{"formula": "Ga₂Al₂AsSb₃", "sg": "#42", "xc": "BEEF-vdW", "volume of the unit cell [Å³]": 921.7, "number of formula units Z": 4}
{"formula": "Ti₂CSb", "sg": "#166", "xc": "SevenNet-l3i5 (machine-learned potential)", "unit cell volume (hexagonal axes, 12 atoms) [Å³]": 180.8}
{"formula": "Zr2Ir", "sg": "I4/mcm", "xc": "DFT (PBEsol)", "cell volume (Z = 4) [Å³]": 236.2, "volume per atom [Å³]": 19.68}
{"formula": "lead bismuth cadmium oxide PbBi₂CdO₆", "sg": "#146", "xc": "vdW-DF3-opt2", "unit cell volume (hexagonal axes, 30 atoms) [Å³]": 459.6, "volume per atom [Å³]": 15.32}
{"formula": "rubidium sodium rhodium hydride Rb₂NaRhH₆", "sg": "#164", "xc": "DFT (r2SCAN)", "volume of the unit cell [Å³]": 178.3, "number of formula units Z": 1, "volume per atom [Å³]": 17.83}
{"formula": "intermetallic Co₇Ir₃", "sg": "#38", "xc": "DFT (r2SCAN)", "unit cell volume (Z = 2) [Å³]": 241.8, "volume per atom [Å³]": 12.09}
{"formula": "calcium lanthanum hafnium arsenide Ca₂LaHfAs₄", "sg": "#10", "xc": "r²SCAN+rVV10", "volume of the conventional unit cell [Å³]": 202.2, "number of formula units Z": 1}
{"formula": "AuBiF4", "sg": "Cmmm", "xc": "PET-MAD-S 1.6+D3(BJ) (machine-learned potential)", "conventional cell volume (Z = 2) [Å³]": 226.1}